First-principles data

With PET-OMat-S (machine-learned potential), we obtain for V$_{4}$Co$_{5}$ in #139 an average volume per atom of 11.5 Å³/atom. With DFT-r2SCAN, we obtain for K3B3O4(OH)4·2H2O in Cmc21 a refractive index n$_{a}$ (E ∥ a) of 1.539, a refractive index n$_{b}$ (E ∥ b) of 1.536 and a refractive index n$_{c}$ (E ∥ c) of 1.494.